Calculated properties

- scandium fluoride (Pnma): r²SCAN conventional cell volume (Z = 4) 170.1 Å³